Simulation summary

La3Zn2Si4 (space group C2/m, No. 12) / r²SCAN / reflectance (450 nm): 40 % / reflectance (550 nm): 46 % / reflectance (633 nm): 51 % / reflectance (650 nm): 52 %
LaNbS4 (space group P21/c, No. 14) / r2SCAN+rVV10 / density: 4.22 g/cm³ / energy above competing phases: 50 meV/atom / cohesive energy: 5.54 eV/atom
MoNi2Zn (space group P4/mmm, No. 123) / HSE06 / lowest optical phonon at the zone centre (negative if imaginary): 138.9 cm⁻¹
barium monosilicide (space group Cmcm, No. 63) / r²SCAN / permittivity at 633 nm (ε1): 7.3 / permittivity at 633 nm (ε2): 12
ordered Cd0.5Zn0.5Te (space group Cm, No. 8) / r2SCAN+rVV10 / bulk over shear modulus: 2.57 / longitudinal sound speed: 3.52 km/s / transverse sound speed: 1.78 km/s / mean sound speed: 2.00 km/s / Debye temperature: 189 K / minimum lattice thermal conductivity: 0.40 W/(m K)
Ce6TiSi2S14 (space group P3) / HSE06 / calculated least direct gap: 1.13 eV
PtAsS (space group Pca21) / r²SCAN / quadrupole coupling size (S): 10.3 MHz / highest NQR line (S): 5.70 MHz
AgMg2InSe4 (space group I-42m, No. 121), missing Ag atom (v_Ag) / r2SCAN+rVV10 with HSE06 band edges (remark: further charges may be stable) / zero phonon line (electron capture at charge 0): 1.79 eV / relaxation energy (electron capture at charge 0): 0.48 eV / mean phonon energy (electron capture at charge 0): 21 meV / lower bound on the Huang Rhys factor (electron capture at charge 0): 23.1 / classical barrier to nonradiative capture (electron capture at charge 0): 0.89 eV / emission peak if radiative (electron capture at charge 0): 1.31 eV